## Y5Ru2Te2 in Cmce
r2SCAN+rVV10 results
unit cell volume (Z = 4): 929.9 Å³